Calculated properties

Task: estimate the r²SCAN result for Ba2Pt6SiSb (C2/m).
Answer: volume 22.5 Å³/atom

Task: estimate the r2SCAN with spin–orbit coupling result for electron carriers in SrAg2GeS4 (I222) (remark: The undoped crystal's own electrons and holes change the coefficient by 10 μV/K or more up to 10¹⁸ per cm³ at 900 K, and the second set's often at heavier doping and lower temperature too. Those values hang on the gap, and on giving electrons and holes the same relaxation time. r2SCAN usually makes a gap too narrow. HSE06 gives these bands a gap of 1.41 eV).
Answer: highest power factor over relaxation time (300 K) 3.5 ×10¹⁰ W/(m K² s), highest power factor over relaxation time (600 K) 17 ×10¹⁰ W/(m K² s) and highest power factor over relaxation time (900 K) 29 ×10¹⁰ W/(m K² s)

Task: estimate the r²SCAN result for CsNaAgF6 (C2).
Answer: other spins edge below the valence band top 0.98 eV and other spins edge above the conduction band bottom 0.30 eV

Q: What does r²SCAN give for Dy2Cu(SO4)2(TeO3)2 (P-1)?
A: The elastic constant (C11) is 132 GPa, the elastic constant (C12) is 26.4 GPa, the elastic constant (C13) is 42.8 GPa, the elastic constant (C22) is 111 GPa, the elastic constant (C23) is 41.4 GPa and the elastic constant (C33) is 90.5 GPa.

Task: estimate the r2SCAN+rVV10 result for Mo5Sb4 (I4/m).
Answer: density 9.12 g/cm³, energy above competing phases 58 meV/atom, cohesive energy 4.53 eV/atom and states at Fermi level 0.56 per eV per atom

Task: estimate the HSE06 with spin–orbit coupling result for electrons in Sr4PtTi3O12 (P4/m).
Answer: Seebeck coefficient at 900 K (doping 1e+18 per cm³) -618 μV/K, Seebeck coefficient at 900 K (doping 1e+19 per cm³) -420 μV/K, Seebeck coefficient at 900 K (doping 1e+20 per cm³) -231 μV/K and Seebeck coefficient at 900 K (doping 1e+21 per cm³) -101 μV/K

Task: estimate the GGA-PBEsol result for a Pd2AsTe(11-20) slab (P-6m2) (thickness t = 9.9 Å).
Answer: work function 4.81 eV

Q: What does r²SCAN give for a ScNi5Al4(110) slab (P4/mmm) (thickness t = 6.1 Å)?
A: The surface energy is 1.62 J/m2.

Task: estimate the r²SCAN result for Ni2MnTaO6 (R3).
Answer: magnetic moment 0.40 μB/atom

Q: What does r2SCAN+U give for AgFeF5 (C2/c) (at 300 K)?
A: The median speed (heat carriers along the worst direction) is 1.6 km/s and the median lifetime (heat carriers along the worst direction) is 1.8 ps.

Q: What does r2SCAN with spin–orbit coupling give for mobile holes (h⁺) in tetragonal Cu3AsS4 (remark: The undoped crystal's own electrons and holes change the coefficient by 10 μV/K or more up to 10²⁰ per cm³ at 300 K, up to 10²⁰ at 600 K and up to 10²¹ at 900 K, and the second set's often at heavier doping and lower temperature too. Those values hang on the overlap, and on giving electrons and holes the same relaxation time. r2SCAN can close a real gap. HSE06 gives these bands a gap of 0.72 eV)?
A: The Seebeck coefficient at 900 K (doping 1e+18 per cm³) is 48 μV/K, the Seebeck coefficient at 900 K (doping 1e+19 per cm³) is 52 μV/K, the Seebeck coefficient at 900 K (doping 1e+20 per cm³) is 92 μV/K and the Seebeck coefficient at 900 K (doping 1e+21 per cm³) is 149 μV/K.

Q: What does r2SCAN+rVV10 give for a TiP2S6(100)/AlP(100) stack?
A: The work of separation is 0.64 J/m², the shortest distance across is 2.16 Å and the interface dipole is 0.16 eV.